2MC-Sb5O7I; r2SCAN+rVV10 shifted to the HSE06 gap; direct absorption edge (α = 1 μm⁻¹) 3.73 eV; calculated absorption onset relative to the band gap 0.16 eV; direct absorption edge (α = 10 μm⁻¹) 3.99 eV; α at 589 nm (direct transitions only) 0.00 per μm; ideal solar cell efficiency for a 0.5 μm thick absorber with direct absorption only 0.5 %
TiTa4Fe5 (P4/mmm); r²SCAN; net magnetization 0.40 μB/atom
orthorhombic LuFeO3 (Pnma); r2SCAN+U; mean Bader atomic volume of lutetium 11.5 Å^3; mean Bader atomic volume of iron 7.3 Å^3; mean Bader atomic volume of oxygen 12.0 Å^3
MnSe (P63mc), (10-10) surface, 14.3 Å film; r²SCAN (remark: not the ground state); surface ionisation energy 4.82 eV
CaY2AgAu2Al3 (Amm2); r²SCAN; unscreened plasma frequency 4.03 eV; rms electron group velocity at EF 4.97 ×10⁵ m/s; interconnect figure of merit ρλ 16.2 ×10⁻¹⁶ Ω m²; ωp,min 3.64 eV; ħω_p (max) 4.59 eV; ρ0λ along the best axis 11.3 ×10⁻¹⁶ Ω m²
SrBi2O4 (C2/m), neutral bismuth vacancy, site 4i at 0.1 0 0.81, Bi-rich; r2SCAN+rVV10; unrelaxed defect formation energy 7.89 eV; ΔM_net 1 Bohr magnetons
Ti5B2Bi (I4/mcm); r²SCAN; Ti 3d projected DOS at the Fermi level (states/eV per Ti atom) 1.27; B 2p projected DOS at the Fermi level (states/eV per B atom) 0.096; Bi 6s projected DOS at the Fermi level (states/eV per Bi atom) 0.010; Bi 6p projected DOS at the Fermi level (states/eV per Bi atom) 0.076
LaScIr (P4/nmm), (100) surface; r2SCAN+rVV10; specific surface energy 1.23 J/m2
LaRuPdGe2 (I-4m2); r²SCAN; ⟨q_Bader⟩(La) 1.56 e; ⟨q_Bader⟩(Ru) -0.49 e; ⟨q_Bader⟩(Pd) -0.61 e; ⟨q_Bader⟩(Ge) -0.23 e
diyttrium carbide (P-3m1); r2SCAN-L; formation energy per atom -0.41 eV/atom
Sr6BiAl(BO3)6 (R-3), at 300 K; r²SCAN; cubic anharmonicity of the forces at classical thermal amplitudes as a percentage of the harmonic term 13; percentage of the inverse lifetime of heat-carrying phonons due to four-phonon collisions 9; coherences' conductivity κC as a percentage of total lattice thermal conductivity 25
Hg2GeSe4 (I-4); HSE06 + SOC; thermopower S (undoped, T = 600 K) -696 μV K⁻¹; thermopower S (undoped, T = 900 K) -462 μV K⁻¹
Fe3CoPdMn (P3m1), at 10 GPa; r²SCAN; cell length a 4.063 Å; c 5.052 Å; calculated density 8.918 g/cc; mean nearest-neighbour (NN) spacing 2.433 Å; smallest first-neighbour distance of manganese 2.488 Å; longest Mn–neighbour distance in the first coordination sphere 2.995 Å
MgSc2Zr3N6 (C2/m); r²SCAN; shear modulus 165 GPa; modulus of elasticity in tension 396 GPa; Poisson's ratio ν 0.20; calculated density 5.62 g/cc; K 223 GPa; Ranganathan–Ostoja-Starzewski anisotropy index 0.01
LaMnSbO6 (P312), -3% biaxial strain in the (10-10) plane, other dimensions held; GGA-PBEsol; lowest Γ-point phonon frequency excluding acoustic modes (imaginary reported as negative) 102.4 1/cm
ScAl3 (100)/Ca3PN (100), fit 2; r2SCAN+rVV10; minimum interfacial distance 1.93 Å; potential step due to the interface dipole 2.25 eV